Computed values

BaMn$_{8}$O$_{16}$ (space group P2/c) by r²SCAN+U => total magnetic moment per atom 0.0 μB per atom
beta-Fe$_{2}$O$_{3}$ by r²SCAN+U => total magnetic moment per atom 0.0 μB per atom [experiment: Fe2O3 (phase not stated): saturation moment per atom 0.48 μB (saturation moment at 0 K, printed per Fe atom, ferromagnetic form)]